First-principles data

| compound | space group | case | functional | remark | result |
|---|---|---|---|---|---|
| tetragonal AuCuBi2O2S2 | P-4m2 | keeping the AgCuBi2O2S2 lattice | r2SCAN+D3(BJ) | - | hole effective mass mh* harmonically averaged over directions 0.486 m₀; median photon energy hν for optical transitions 4.308 eV |
| trigonal Li2ThBr6 | P-31m | - | r2SCAN+D3(BJ) | doubtful | hole effective mass mh* harmonically averaged over directions 1.341 m₀ |
| trigonal MgHgZn2Te4 | P3m1 | - | DFT (LDA) | - | hole effective mass mh* harmonically averaged over directions 0.119 m₀ |
| monoclinic Cs4HfO4 | C2/m | - | N12 | doubtful | hole effective mass mh* harmonically averaged over directions 4.995 m₀ |
| monoclinic BaSF | C2/m | - | DFT (r2SCAN) | doubtful | hole effective mass mh* harmonically averaged over directions 2.686 m₀ |
| orthorhombic CdPb3S3Se | Pmmm | - | hybrid DFT (HSE06) | doubtful | hole effective mass mh* harmonically averaged over directions 0.111 m₀ |
| SrB2PtO6 | R-3 | - | DFT (LDA) | - | hole effective mass mh* harmonically averaged over directions 2.090 m₀ |
| GdY3Lu4O12 | Pm | - | HISS | - | hole effective mass mh* harmonically averaged over directions 0.887 m₀; largest local spin magnetic moment μ_spin 6.921 Bohr magnetons |
| PbHfN2O8 | P-3 | - | rMGGAC | doubtful | hole effective mass mh* harmonically averaged over directions 2.289 m₀ |
| rhombohedral HgB2GeO6 | R-3 | (11-20) in-plane biaxial strain of -1.5% | DFT-PBEsol | - | hole effective mass mh* harmonically averaged over directions 1.723 m₀; strain energy Es 3.666 meV/atom; avg. in-plane stress (+ = tension) -3.918 GPa |
| tetragonal Tl2InBr4Cl | I4mm | - | DFT (LDA) | doubtful | hole effective mass mh* harmonically averaged over directions 1.541 m₀ |
| monoclinic Rb2LiAgThO4 | Cm | - | SG4 | doubtful | hole effective mass mh* harmonically averaged over directions 3.047 m₀ |
| triclinic C18H10O4 | P-1 | - | DFT (LDA) | doubtful | hole effective mass mh* harmonically averaged over directions 0.925 m₀ |
| monoclinic Ag2In2Te3Se | C2 | - | HISS+SOC | - | hole effective mass mh* harmonically averaged over directions 0.197 m₀; mixing enthalpy with respect to I-42d AgInTe2 and I-42d AgInSe2 7.351 meV/atom |
| FrAu2CuTe2 | C2/m | - | TASK | - | hole effective mass mh* harmonically averaged over directions 0.615 m₀ |
| anti-K2NiF4-type Ca4Bi2O | - | (100) in-plane biaxial strain of +4.5% | AM05 | - | hole effective mass mh* harmonically averaged over directions 0.150 m₀ |